DFT results

formula & space group & system & method & longest Ga bond length in the first coordination shell [Å] & (010) out-of-plane strain [%] \\
\hline
GaAlFe$_2$Cr$_4$ & Pmmn, no. 59 & biaxially strained by -1% in the (010) plane & r²SCAN & 2.828 & 0.663 \\